monoclinic AgCuGa$_{2}$TeS$_{3}$ (Cm) by DFT-HSE06 -> computed VBM–CBM gap 1.15 eV